Calculated properties

With r²SCAN+rVV10 with HSE06 band edges, we obtain for the R-3 ZnTiO3(10-14)/I4/mcm Ba3SiO5(112) heterojunction a valence offset (film less substrate) of -3.42 eV and a conduction offset (film less substrate) of -3.60 eV.